DFT results

| compound | symmetry | method | result |
|---|---|---|---|
| La$_{4}$PtCu$_{3}$ | No. 25 | r2SCAN meta-GGA | shear modulus 10.8 GPa; Young's modulus 30.5 GPa; Poisson ratio 0.41; density 7.74 g/cm³; hydrostatic bulk modulus 57.6 GPa; universal anisotropy index 1.3 |
| Li$_{6}$Mg$_{5}$Ni$_{14}$Cu$_{4}$Bi$_{16}$ | No. 166 | r²SCAN+rVV10 | shear modulus 33 GPa; Young's modulus 85 GPa |